Computed values

compound & space group & method & result \\
\hline
Sc2Y2GaSb5 & R-3m & PBEsol & unit cell volume (hexagonal axes, Z = 3) 782.1 Å³; volume per atom 26.07 Å³ \\
Li$_{2}$MgCl$_{4}$ & Imma & PBE & unit cell volume 581.3 Å³; number of atoms in the cell 28; volume per atom 20.76 Å³ \\
InGa$_{2}$BP$_{4}$ & P-4m2 & MS1 & unit cell volume (8 atoms) 153.0 Å³ \\
SrAl3B & Amm2 & r2SCAN & volume of the unit cell (Z = 12) 1174 Å³; volume per atom 19.56 Å³ \\
HfNiSi$_{2}$ & Pmn2$_{1}$ & PBE & unit-cell volume (Z = 2) 113.8 Å³ \\
Sr$_{2}$Cu$_{2}$O$_{5}$ & P4/mmm & PBEsol & unit-cell volume (9 atoms) 109.5 Å³; volume per atom 12.17 Å³ \\
Ga$_{2}$AlInAs$_{3}$Sb & Cm & vdW-DF2 & unit cell volume 462.6 Å³; number of formula units Z 2; volume per atom 28.91 Å³ \\
TaNbNi$_{6}$ & Cmmm & PBEsol & volume of the unit cell 190.3 Å³; number of atoms in the cell 16 \\
Ba$_{2}$Ga$_{2}$Ge$_{2}$P & C2/m & r2SCAN & cell volume V (Z = 2) 357.8 Å³; volume per atom 25.56 Å³ \\
In$_{3}$GaTe$_{4}$ & P3m1 & HSE06+D3 & volume of the unit cell 257.3 Å³; number of atoms in the cell 8; volume per atom 32.16 Å³ \\
L10 FePt & P4/mmm & MEAM (force field) & unit cell volume (Z = 1) 26.67 Å³; volume per atom 13.34 Å³ \\
HfVFe$_{4}$ & P6$_{3}$/mmc & PBE & unit cell volume (24 atoms) 315.1 Å³ \\
CsNb$_{3}$O$_{6}$(SeO$_{3}$)(TeO$_{3}$) & P6$_{3}$ & r2SCAN & volume of the conventional unit cell 577.4 Å³; number of formula units Z 2 \\
ScMnCoB$_{2}$ & I-4m2 & r2SCAN & unit-cell volume (10 atoms) 105.5 Å³ \\
NaLi$_{2}$F$_{3}$ & Immm & r2SCAN+SOC & conventional cell volume 117.2 Å³; number of formula units Z 2 \\
CeDy$_{2}$TmN$_{4}$ & P2/m & r2SCAN & cell volume V (Z = 1) 118.1 Å³; volume per atom 14.76 Å³ \\